IrAsP (space group P2₁/c) | DFT (r2SCAN) | Frohlich mass (hole) 0.39 m_e | Frohlich mass (electron) 1.1 m_e
tin monoxide (SnO) (space group Pmn2₁) | DFT (r2SCAN) | Frohlich mass (hole) 1.1 m_e | Frohlich mass (electron) 0.39 m_e
Mg2GaO2(BO3) (space group Pbam) | DFT (r2SCAN) | Frohlich mass (hole) 5.6 m_e | Frohlich mass (electron) 0.40 m_e